GeSi<sub>7</sub> in P-4m2, #115 by r²SCAN => unit cell volume 163.2 Å³, number of formula units Z 1
Mo<sub>3</sub>LiO<sub>2</sub>N<sub>2</sub> in P2<sub>1</sub>/m, #11 by r²SCAN => volume of the conventional unit cell (16 atoms) 153.9 Å³, volume per atom 9.620 Å³
PdMgTe in F-43m, #216 by rVV10 => conventional cell volume (12 atoms) 271.1 Å³, volume per atom 22.59 Å³
Cr<sub>2</sub>Lu<sub>2</sub>CSi<sub>2</sub> in Fmmm, #69 by HSE06 => volume of the conventional unit cell 427.8 Å³, number of atoms in the cell 28